the study of doping limits (r2SCAN+rVV10, against HSE06's band edges) run on Sb2Se3 (P21/c) finished: n-type doping limit (E_CBM − EF) = 0.11 eV